Calculated properties

- Ca3Al2As4 (C2/c), under biaxial strain of +2.4% in the (010) plane: r²SCAN lowest q = 0 optical phonon frequency ν_opt (minus sign if imaginary) 53.69 cm-1